Computed values

r2SCAN run on Ga7Sn6 (R-3m, no. 166) finished: plasma frequency = 7.39 eV, square root of the mean-square Fermi velocity = 10.8 ×10⁵ m/s, figure of merit ρ0λ = 10.4 ×10⁻¹⁶ Ω m², plasma frequency along the direction where it is lowest = 5.77 eV, Drude plasma energy (maximum over directions) = 8.08 eV, ρ × λ (best axis) = 8.97 ×10⁻¹⁶ Ω m²
r2SCAN run on Sc5TeSe4 (Immm) finished: plasma frequency = 4.76 eV, square root of the mean-square Fermi velocity = 5.44 ×10⁵ m/s, figure of merit ρ0λ = 12.6 ×10⁻¹⁶ Ω m², plasma frequency along the direction where it is lowest = 4.35 eV, Drude plasma energy (maximum over directions) = 5.33 eV, ρ × λ (best axis) = 10.3 ×10⁻¹⁶ Ω m²
r2SCAN run on Ag2RhF6 (P42/mnm) finished: plasma frequency = 0.76 eV, square root of the mean-square Fermi velocity = 0.64 ×10⁵ m/s, figure of merit ρ0λ = 63.7 ×10⁻¹⁶ Ω m², plasma frequency along the direction where it is lowest = 0.56 eV, Drude plasma energy (maximum over directions) = 0.84 eV, ρ × λ (best axis) = 50.5 ×10⁻¹⁶ Ω m²
r2SCAN run on Y4V2Zn3C3 (C2/c, no. 15) finished: plasma frequency = 1.36 eV, square root of the mean-square Fermi velocity = 1.79 ×10⁵ m/s, figure of merit ρ0λ = 50.7 ×10⁻¹⁶ Ω m², plasma frequency along the direction where it is lowest = 1.24 eV, Drude plasma energy (maximum over directions) = 1.47 eV, ρ × λ (best axis) = 45.2 ×10⁻¹⁶ Ω m²
r2SCAN run on TiCo2Cu (Fm-3m, no. 225) finished: plasma frequency = 3.93 eV, square root of the mean-square Fermi velocity = 3.63 ×10⁵ m/s, figure of merit ρ0λ = 12.1 ×10⁻¹⁶ Ω m²
r2SCAN run on LaSc2NiIr2Sn3 (Amm2, no. 38) finished: plasma frequency = 3.38 eV, square root of the mean-square Fermi velocity = 4.82 ×10⁵ m/s, figure of merit ρ0λ = 22.0 ×10⁻¹⁶ Ω m², plasma frequency along the direction where it is lowest = 2.27 eV, Drude plasma energy (maximum over directions) = 4.86 eV, ρ × λ (best axis) = 10.8 ×10⁻¹⁶ Ω m²
r2SCAN+U run on K3CaCe2O6 (C2/m, no. 12) finished: plasma frequency = 0.27 eV, square root of the mean-square Fermi velocity = 0.27 ×10⁵ m/s, figure of merit ρ0λ = 190 ×10⁻¹⁶ Ω m², plasma frequency along the direction where it is lowest = 0.07 eV, Drude plasma energy (maximum over directions) = 0.33 eV, ρ × λ (best axis) = 129 ×10⁻¹⁶ Ω m²
r2SCAN run on β1-NiZn (P4/mmm) finished: plasma frequency = 6.34 eV, square root of the mean-square Fermi velocity = 6.35 ×10⁵ m/s, figure of merit ρ0λ = 8.31 ×10⁻¹⁶ Ω m², plasma frequency along the direction where it is lowest = 5.47 eV, Drude plasma energy (maximum over directions) = 6.73 eV, ρ × λ (best axis) = 7.07 ×10⁻¹⁶ Ω m²
r2SCAN run on YFe4Zn (F-43m, no. 216) finished: plasma frequency = 3.42 eV, square root of the mean-square Fermi velocity = 3.60 ×10⁵ m/s, figure of merit ρ0λ = 19.0 ×10⁻¹⁶ Ω m², transport spin polarization = 66 %
r2SCAN run on NbAs (P6_3/mmc, no. 194) finished: plasma frequency = 3.02 eV, square root of the mean-square Fermi velocity = 3.51 ×10⁵ m/s, figure of merit ρ0λ = 22.1 ×10⁻¹⁶ Ω m², plasma frequency along the direction where it is lowest = 2.97 eV, Drude plasma energy (maximum over directions) = 3.11 eV, ρ × λ (best axis) = 21.8 ×10⁻¹⁶ Ω m²
r2SCAN run on La2Co2Sn2C (C2/m, no. 12) finished: plasma frequency = 3.20 eV, square root of the mean-square Fermi velocity = 3.77 ×10⁵ m/s, figure of merit ρ0λ = 19.2 ×10⁻¹⁶ Ω m², plasma frequency along the direction where it is lowest = 2.57 eV, Drude plasma energy (maximum over directions) = 3.51 eV, ρ × λ (best axis) = 16.5 ×10⁻¹⁶ Ω m²
r2SCAN run on MgNiPdSn (F-43m, no. 216) finished: plasma frequency = 6.89 eV, square root of the mean-square Fermi velocity = 8.31 ×10⁵ m/s, figure of merit ρ0λ = 8.70 ×10⁻¹⁶ Ω m²
r2SCAN run on Pt4Cu3Zn (I4/mmm, no. 139) finished: plasma frequency = 5.65 eV, square root of the mean-square Fermi velocity = 6.83 ×10⁵ m/s, figure of merit ρ0λ = 11.5 ×10⁻¹⁶ Ω m², plasma frequency along the direction where it is lowest = 5.34 eV, Drude plasma energy (maximum over directions) = 5.79 eV, ρ × λ (best axis) = 10.5 ×10⁻¹⁶ Ω m²
r2SCAN run on Ba2Pt2Au (Immm, no. 71) finished: plasma frequency = 3.34 eV, square root of the mean-square Fermi velocity = 5.95 ×10⁵ m/s, figure of merit ρ0λ = 28.7 ×10⁻¹⁶ Ω m², plasma frequency along the direction where it is lowest = 2.00 eV, Drude plasma energy (maximum over directions) = 4.25 eV, ρ × λ (best axis) = 22.0 ×10⁻¹⁶ Ω m²
r2SCAN+rVV10 run on TiSnSe4 (P2/m, no. 10) finished: plasma frequency = 1.89 eV, square root of the mean-square Fermi velocity = 3.50 ×10⁵ m/s, figure of merit ρ0λ = 52.7 ×10⁻¹⁶ Ω m², plasma frequency along the direction where it is lowest = 1.34 eV, Drude plasma energy (maximum over directions) = 2.13 eV, ρ × λ (best axis) = 38.3 ×10⁻¹⁶ Ω m²
r2SCAN+rVV10 run on La4GaBiN (Cmcm, no. 63) finished: plasma frequency = 1.95 eV, square root of the mean-square Fermi velocity = 2.41 ×10⁵ m/s, figure of merit ρ0λ = 35.1 ×10⁻¹⁶ Ω m², plasma frequency along the direction where it is lowest = 1.67 eV, Drude plasma energy (maximum over directions) = 2.33 eV, ρ × λ (best axis) = 26.9 ×10⁻¹⁶ Ω m²
r2SCAN run on ZrMo (Imma) finished: plasma frequency = 5.19 eV, square root of the mean-square Fermi velocity = 4.63 ×10⁵ m/s, figure of merit ρ0λ = 8.96 ×10⁻¹⁶ Ω m², plasma frequency along the direction where it is lowest = 4.27 eV, Drude plasma energy (maximum over directions) = 6.30 eV, ρ × λ (best axis) = 5.89 ×10⁻¹⁶ Ω m²
r2SCAN run on TaMo2Si6 (C222, no. 21) finished: plasma frequency = 2.65 eV, square root of the mean-square Fermi velocity = 3.87 ×10⁵ m/s, figure of merit ρ0λ = 28.4 ×10⁻¹⁶ Ω m², plasma frequency along the direction where it is lowest = 1.98 eV, Drude plasma energy (maximum over directions) = 3.60 eV, ρ × λ (best axis) = 15.1 ×10⁻¹⁶ Ω m²
r2SCAN run on Ca6Au2Sn7 (C2/m) finished: plasma frequency = 3.56 eV, square root of the mean-square Fermi velocity = 7.13 ×10⁵ m/s, figure of merit ρ0λ = 29.9 ×10⁻¹⁶ Ω m², plasma frequency along the direction where it is lowest = 1.05 eV, Drude plasma energy (maximum over directions) = 4.46 eV, ρ × λ (best axis) = 17.6 ×10⁻¹⁶ Ω m²
r2SCAN run on LaPtSn2 (Cmcm, no. 63) finished: plasma frequency = 3.40 eV, square root of the mean-square Fermi velocity = 5.30 ×10⁵ m/s, figure of merit ρ0λ = 24.0 ×10⁻¹⁶ Ω m², plasma frequency along the direction where it is lowest = 2.67 eV, Drude plasma energy (maximum over directions) = 3.89 eV, ρ × λ (best axis) = 18.7 ×10⁻¹⁶ Ω m²
r2SCAN run on Hf3Ti2Rh3 (Immm) finished: plasma frequency = 3.24 eV, square root of the mean-square Fermi velocity = 3.68 ×10⁵ m/s, figure of merit ρ0λ = 19.2 ×10⁻¹⁶ Ω m², plasma frequency along the direction where it is lowest = 2.11 eV, Drude plasma energy (maximum over directions) = 4.36 eV, ρ × λ (best axis) = 11.4 ×10⁻¹⁶ Ω m²
r2SCAN run on Mg2PdZn (Cmcm, no. 63) finished: plasma frequency = 5.97 eV, square root of the mean-square Fermi velocity = 8.20 ×10⁵ m/s, figure of merit ρ0λ = 12.0 ×10⁻¹⁶ Ω m², plasma frequency along the direction where it is lowest = 5.66 eV, Drude plasma energy (maximum over directions) = 6.17 eV, ρ × λ (best axis) = 11.2 ×10⁻¹⁶ Ω m²
r2SCAN run on Y2NiAs (Amm2, no. 38) finished: plasma frequency = 2.95 eV, square root of the mean-square Fermi velocity = 3.71 ×10⁵ m/s, figure of merit ρ0λ = 22.2 ×10⁻¹⁶ Ω m², plasma frequency along the direction where it is lowest = 2.16 eV, Drude plasma energy (maximum over directions) = 3.86 eV, ρ × λ (best axis) = 14.3 ×10⁻¹⁶ Ω m²
r2SCAN run on MgPdInSn (P3m1) finished: plasma frequency = 5.62 eV, square root of the mean-square Fermi velocity = 9.17 ×10⁵ m/s, figure of merit ρ0λ = 14.6 ×10⁻¹⁶ Ω m², plasma frequency along the direction where it is lowest = 4.95 eV, Drude plasma energy (maximum over directions) = 5.93 eV, ρ × λ (best axis) = 13.3 ×10⁻¹⁶ Ω m²